Calculated properties

With r2SCAN+rVV10, we obtain for MgY3Ca3Te8 (R-3m) a Fermi-level DOS including spin-orbit effects of 0.23 per eV per atom. Calculations on BiTiSe2 (C2/c) with r²SCAN yield a Fermi-level DOS including spin-orbit effects of 0.52 per eV per atom. Calculations on Co5V2Ta (I4/mmm) with r²SCAN yield a Fermi-level DOS including spin-orbit effects of 0.74 per eV per atom and a cohesive energy including spin-orbit coupling of 5.07 eV/atom. Calculations on GaCr4W (F-43m) with r²SCAN yield a Fermi-level DOS including spin-orbit effects of 0.54 per eV per atom. Calculations on CeNiSn3 (Cmmm) with r²SCAN yield a Fermi-level DOS including spin-orbit effects of 0.35 per eV per atom. Calculations on Y6SbS5 (C2/m) with r²SCAN yield a Fermi-level DOS including spin-orbit effects of 0.40 per eV per atom. Calculations on IrMoTa6 (I4/mmm) with r²SCAN yield a Fermi-level DOS including spin-orbit effects of 0.48 per eV per atom. Calculations on Au4Pd3Ti (Immm) with r²SCAN yield a Fermi-level DOS including spin-orbit effects of 0.39 per eV per atom.